{"formula": "cesium cadmium antimonide (CsCdSb)", "sg": "P63/mmc", "xc": "DFT-r2SCAN", "formation energy [eV per atom]": -0.53}